Computed values

| Formula | Space group | Functional | Result |
|---|---|---|---|
| orthorhombic InAu4GeSb2 | No. 69 | DFT-r2SCAN | ΔE_hull 91 meV atom⁻¹; atomization energy per atom 3.14 eV per atom; total density of states (TDOS) at EF 0.48 per eV per atom; Sommerfeld constant without mass enhancement 9.04 mJ/(mol K²); ρ_calc 11.37 g/cc; formation energy with SOC -0.009 eV per atom |
| orthorhombic RuCr5V6 | No. 71 | DFT-r2SCAN | ΔE_hull 32 meV atom⁻¹; atomization energy per atom 4.41 eV per atom; total density of states (TDOS) at EF 0.72 per eV per atom; Sommerfeld constant without mass enhancement 20.5 mJ/(mol K²); ρ_calc 7.19 g/cc |
| orthorhombic RhCo | No. 62 | PBEsol+DMFT | electronic specific heat coefficient Cel/T 18.594 mJ/(mol K²) |
| tetragonal Pt4Sr2Si3 | No. 119 | DFT-r2SCAN | ΔE_hull 98 meV atom⁻¹; atomization energy per atom 5.40 eV per atom; total density of states (TDOS) at EF 0.56 per eV per atom; Sommerfeld constant without mass enhancement 11.88 mJ/(mol K²); ρ_calc 9.85 g/cc; formation energy with SOC -0.899 eV per atom |